Simulation summary

compound; symmetry; experiment; method; spin magnetization μ₀M [T]
orthorhombic Na2GaVF8; Cmmm, #65; -; r2SCAN + spin-orbit coupling; 0.15
rhombohedral Zn2FeV3O8; R-3m, #166; -; r2SCAN + spin-orbit coupling; 0.08
monoclinic Mn5C2; C2/c, #15; -; r2SCAN + spin-orbit coupling; 0.20
NbFe8Al3; P3m1; -; r2SCAN + spin-orbit coupling; 1.26
MoFe14Al; Cmmm; -; r2SCAN + spin-orbit coupling; 2.09
trigonal CsAgV2Cl8; P-3, #147; -; r2SCAN + spin-orbit coupling; 0.14
CoNi; P4/nmm; CoNi (Fm-3m): saturation moment per atom = 1.2 μB (extrapolated to 0 K and infinite field, magnetic induction); r2SCAN + spin-orbit coupling; 1.42
Sc2Fe5ZnB2; P4/mbm; -; r2SCAN + spin-orbit coupling; 0.81
tetragonal Fe2Rh4ZnGa; P4/mmm, #123; -; r2SCAN + spin-orbit coupling; 1.00
monoclinic Ni8Ir2Ga; C2/m, #12; -; r2SCAN + spin-orbit coupling; 0.50
orthorhombic Mn6Co5Ge; Cmmm, #65; -; r2SCAN + spin-orbit coupling; 2.12
tetragonal MnPd6Sn; P4/mmm, #123; -; r2SCAN + spin-orbit coupling; 0.45
C26H32Cl2MnN4O2; P-1; -; r2SCAN + spin-orbit coupling; 0.10
orthorhombic Fe3Co5; Imm2, #44; -; r2SCAN + spin-orbit coupling; 2.34
tetragonal YCo2Sb2; I4/mmm, #139; -; r2SCAN + spin-orbit coupling; 0.22
cubic TaMnFe4; F-43m, #216; -; r2SCAN + spin-orbit coupling; 1.79